GaTi5Sb3 (P6_3/mcm) | r2SCAN | total magnetic moment: 0.00 μB per formula unit
Cr2Mg2S5 (C2/m) | r2SCAN+rVV10 | total magnetic moment: 0.00 μB per formula unit
HfMgO3 (R-3) | HSE06 | total magnetic moment: 0.00 μB per formula unit
YCa8 (I4/mmm) | r2SCAN | total magnetic moment: 0.00 μB per formula unit
SnTl2Sb2S6 (P-3) | r2SCAN+rVV10 | total magnetic moment: 0.00 μB per formula unit
Pb2Co3Ba (P6/mmm) | OFR2 (remark: doubtful; another spin order may be lower) | total magnetic moment: 0.80 μB per formula unit
LaFe5 (P6/mmm) | LDA | total magnetic moment: 11.09 μB per formula unit
La2CdGa2 (P4/mbm) | r2SCAN | total magnetic moment: 0.00 μB per formula unit
Bi3Ba2Li (P4/nmm) | r2SCAN+rVV10 | total magnetic moment: 0.00 μB per formula unit
ThAsTe (P4/nmm) | PBE | total magnetic moment: 0.00 μB per formula unit
CuNaSe (P4/nmm) | PBE | total magnetic moment: 0.00 μB per formula unit
AlCu8Si2 (Immm) | r2SCAN | total magnetic moment: 0.00 μB per formula unit
Zn15SrS16 (Pc) | r2SCANh | total magnetic moment: 0.00 μB per formula unit
SnCs2O2 (Pnma) | r2SCAN+rVV10 | total magnetic moment: 0.00 μB per formula unit
Nb4Mn2FeBe6 (R-3m) | r2SCAN | total magnetic moment: 0.00 μB per formula unit
AuCuTe3 (C2/c) | r2SCAN | total magnetic moment: 0.00 μB per formula unit
Al2Hg2FeMn3 (Fmmm) | optPBE-vdW (remark: another spin order may be lower) | total magnetic moment: 10.98 μB per formula unit
Ni4MgSr3O8 (Pmmm) | r2SCAN | total magnetic moment: 0.18 μB per formula unit
Ir2PrGe2 (P4/nmm) | PBEsol (remark: another spin order may be lower) | total magnetic moment: 2.03 μB per formula unit
AgNa2I4 (Cm) | r2SCAN | total magnetic moment: 0.00 μB per formula unit
HP2O2F3 (P1) | r2SCAN+D4 | total magnetic moment: 0.00 μB per formula unit
Ni2FeMgC (P4/mmm) | PBEsol | total magnetic moment: 0.12 μB per formula unit
Pt5Mn4 (I4/mmm) | LDA | total magnetic moment: 0.00 μB per formula unit
IrCaSr2O6 (P2_1/c) | OFR2 (remark: not the ground state) | total magnetic moment: 2.94 μB per formula unit